crystal	space group	theory	remark	alloy formation enthalpy from the P42/m parent compounds La2Pd2O5 and Y2Pd2O5 [meV per atom]
LaYPd2O5	Pm	WC	doubtful: it includes the strain energy of another functional's geometry	8.381